DFT results

Compound  Symmetry  Method  Remark  Result  experiment
Ac4LaN5  I4, tetragonal  r2SCAN  -  distance to the convex hull 0.0 meV per atom; cohesive energy per atom 5.54 eV per atom; ρ 8.88 g/cm³; formation enthalpy with spin-orbit coupling -1.349 eV per atom  -
clinokurchatovite (MgCaB2O5)  -  r2SCAN  -  distance to the convex hull 0.0 meV per atom; cohesive energy per atom 6.34 eV per atom; ρ 3.01 g/cm³  -
C14H18Cl2HgN2  P-4b2, tetragonal  r²SCAN+rVV10  -  distance to the convex hull 165 meV per atom; cohesive energy per atom 4.55 eV per atom; ρ 2.13 g/cm³; formation enthalpy with spin-orbit coupling -0.150 eV per atom  -
LiCoPO4F  P-1, triclinic  r²SCAN+U  -  distance to the convex hull 18 meV per atom; ρ 3.50 g/cm³  -
Ta2Rh2GaSb  I-42d  r2SCAN  -  distance to the convex hull 21 meV per atom; cohesive energy per atom 5.92 eV per atom; ρ 11.35 g/cm³; formation enthalpy with spin-orbit coupling -0.556 eV per atom  -
C5H11NO2  P2_1/c, monoclinic  r²SCAN+rVV10  -  distance to the convex hull 80 meV per atom; cohesive energy per atom 4.34 eV per atom; ρ 1.26 g/cm³  -
C12H14Cl2Te  P-1, triclinic  r²SCAN+rVV10  -  distance to the convex hull 174 meV per atom; cohesive energy per atom 4.55 eV per atom; ρ 1.81 g/cm³; formation enthalpy with spin-orbit coupling -0.050 eV per atom  -
Li3SmTe3  R-3  r²SCAN+rVV10  4f levels left out  distance to the convex hull 27 meV per atom; ρ 4.69 g/cm³; formation enthalpy with spin-orbit coupling -1.341 eV per atom  -
FeYTeO6  P-31c, trigonal  r²SCAN+U  -  distance to the convex hull 0.0 meV per atom; ρ 5.46 g/cm³; formation enthalpy with spin-orbit coupling -2.191 eV per atom  -
Cu2SrS2  I4_1/amd, tetragonal  r2SCAN  -  distance to the convex hull 42 meV per atom; cohesive energy per atom 4.18 eV per atom; ρ 4.19 g/cm³  -
ScTl2KCl6  R-3, rhombohedral  r²SCAN+rVV10  -  distance to the convex hull 26 meV per atom; cohesive energy per atom 3.74 eV per atom; ρ 4.00 g/cm³; formation enthalpy with spin-orbit coupling -1.935 eV per atom  -
ZnSmCsTe3  Cmcm, orthorhombic  r²SCAN+rVV10  4f levels left out  distance to the convex hull 0.0 meV per atom; ρ 5.56 g/cm³; formation enthalpy with spin-orbit coupling -1.301 eV per atom  density 5.575 g/cm³ (orthorhombic, 153 K, calculated from X-ray cell)
CaCo2P2O8  C2/c, monoclinic  r²SCAN+U  -  distance to the convex hull 6 meV per atom; ρ 3.66 g/cm³  -
CsSbF6  R-3, rhombohedral  r2SCAN  -  distance to the convex hull 0.0 meV per atom; cohesive energy per atom 3.86 eV per atom; ρ 4.24 g/cm³; formation enthalpy with spin-orbit coupling -2.796 eV per atom  -
NH4(HBr)Br  Imm2  r²SCAN+rVV10  -  distance to the convex hull 8 meV per atom; cohesive energy per atom 2.94 eV per atom; ρ 2.37 g/cm³  -
Al2ZnTe2Se2  P1, triclinic  r²SCAN+rVV10  -  distance to the convex hull 17 meV per atom; cohesive energy per atom 3.55 eV per atom; ρ 4.67 g/cm³; formation enthalpy with spin-orbit coupling -0.741 eV per atom  -
C32H26CrN6S8  P-1, triclinic  r²SCAN+rVV10  -  distance to the convex hull 215 meV per atom; cohesive energy per atom 5.00 eV per atom; ρ 1.54 g/cm³  -
LiNaNH  Pnma, orthorhombic  r2SCAN  -  distance to the convex hull 0.0 meV per atom; cohesive energy per atom 2.86 eV per atom; ρ 1.65 g/cm³  -
SmLaK2Se4  P2/m, monoclinic  r²SCAN+rVV10  4f levels left out  distance to the convex hull 4 meV per atom; ρ 4.62 g/cm³  -
Ga2S3  Imm2, orthorhombic  r2SCAN  -  distance to the convex hull 0.0 meV per atom; cohesive energy per atom 3.72 eV per atom; ρ 3.56 g/cm³  Ga2S3 (Cc): cohesive energy 3.92 eV per atom (heats of formation), density 3.65 g/cm³ (298 K)
ScYI6  C2, monoclinic  r²SCAN+rVV10  -  distance to the convex hull 7 meV per atom; cohesive energy per atom 3.68 eV per atom; ρ 4.60 g/cm³; formation enthalpy with spin-orbit coupling -1.505 eV per atom  -
C12H14N2O5  P-1, triclinic  r²SCAN+rVV10  -  distance to the convex hull 157 meV per atom; cohesive energy per atom 4.92 eV per atom; ρ 1.53 g/cm³  -
EuCa2SbBr3  P4/mmm, tetragonal  r²SCAN+rVV10  -  distance to the convex hull 21 meV per atom; cohesive energy per atom 3.94 eV per atom; ρ 4.25 g/cm³; formation enthalpy with spin-orbit coupling -1.924 eV per atom  -
beta-CuRbC2  -  r2SCAN  -  distance to the convex hull 271 meV per atom; cohesive energy per atom 4.73 eV per atom; ρ 2.89 g/cm³  -